Computed values

formula; space group; system; method; remark; result
Mg6PdAu2; P-3m1, no. 164; -; r2SCAN; -; "elastic constant (C11) 123 GPa; elastic constant (C12) 59.6 GPa; elastic constant (C13) 27.9 GPa; elastic constant (C33) 129 GPa; elastic constant (C44) 18.1 GPa; elastic constant (C14) -12.6 GPa"
Rb2YPaTe4; P2/m, no. 10; -; r2SCAN+rVV10; -; "nearest neighbours (Y–Te) 3.11 Å; nearest neighbours (Pa–Te) 3.15 Å; nearest neighbours (Rb–Te) 3.58 Å"
Sr7ZrSi6O21; R-3; -; r2SCAN; -; "electron density of states mass 0.51 m_e; effective density of conduction states at 300 K 9.1e+18 per cm³; distance to the next conduction band 0.30 eV; hole mass 5.2 m_e; hole density of states mass 7.8 m_e; effective density of valence states at 300 K 5.5e+20 per cm³"
MgHgCd2Se4; I-42m, no. 121; Cd vacancy; r2SCAN+rVV10 with HSE06 band edges; further charges may be stable; "transition level above valence band (-1/-2) 0.92 eV; transition level below conduction band (-1/-2) 0.69 eV"
AlSiP3; Pnma, no. 62; -; r2SCAN + SOC; The undoped crystal's own electrons and holes change the coefficient by 10 μV/K or more up to 10¹⁸ per cm³ at 600 K and up to 10¹⁹ at 900 K, and the second set's often at heavier doping and lower temperature too. Those values hang on the gap, and on giving electrons and holes the same relaxation time. r2SCAN usually makes a gap too narrow. HSE06 gives these bands a gap of 0.87 eV; "undoped conductivity over relaxation time (a, 300 K) 0.00015 ×10¹⁸ per Ω m s; undoped conductivity over relaxation time (a, 600 K) 0.062 ×10¹⁸ per Ω m s; undoped conductivity over relaxation time (a, 900 K) 0.57 ×10¹⁸ per Ω m s; undoped conductivity over relaxation time (b, 300 K) 5.2e-05 ×10¹⁸ per Ω m s; undoped conductivity over relaxation time (b, 600 K) 0.021 ×10¹⁸ per Ω m s; undoped conductivity over relaxation time (b, 900 K) 0.20 ×10¹⁸ per Ω m s"
ZrHSeI; R3m, no. 160; -; HSE06; -; "calculated least direct gap 2.63 eV; calculated band gap with spin-orbit coupling 2.15 eV; calculated least direct gap with spin-orbit coupling 2.48 eV"
Ca2PbSnTe4; P4/mmm; -; r2SCAN+rVV10; -; "field gradient Vzz (Sn) 0.94 ×10²¹ V/m²; field gradient's asymmetry (Sn) 0.00"
La9Ru2Ir4; P-3c1, no. 165; -; r2SCAN; -; formation energy -0.56 eV per atom
cubic ScPtSb(110) grown on tetragonal CuGaS2(110); -; -; r2SCAN+rVV10; -; "work of separation 1.10 J/m²; shortest distance across 2.46 Å; interface dipole -0.995 eV"
ZnRu2O6; P321, no. 150; at 600 K; r2SCAN; -; "median free path (heat carriers) 32 nm; median speed (heat carriers) 3.8 km/s; median lifetime (heat carriers) 8.3 ps"
YIr2P; I41/amd, no. 141; -; r2SCAN; -; states at the Fermi level 0.43 per eV per atom
NaSiSe2(001) surface; P2/c, no. 13; -; r2SCAN+rVV10; -; surface energy 0.48 J/m²
LuTe; P63/mmc, no. 194; -; G0W0 from r2SCAN; -; "lifetime of electrons at 2 eV by G0W0 3.4 fs; inelastic mean free path of electrons at 2 eV by G0W0 1.8 nm; inelastic mean free path of electrons at 5 eV by G0W0 0.5 nm"
film of Ir(111) on Hf-terminated SrHfO3(010) (orthorhombic perovskite type); -; -; r2SCAN+rVV10; this method failed a lab check: a work of adhesion's change between two substrates; "work of separation 1.57 J/m²; work of adhesion (at most twice the metal's surface energy) 1.57 J/m²; contact angle 117 degrees"
C24H34CoN2O10; P-1; -; r2SCAN+rVV10; -; "energy above hull 116 meV/atom; cohesive energy 4.75 eV/atom; density 1.59 g/cm³"
NbRh5; Cmmm, no. 65; -; LDA; -; density of states within about 0.2 eV of the Fermi level 0.840 states/eV per atom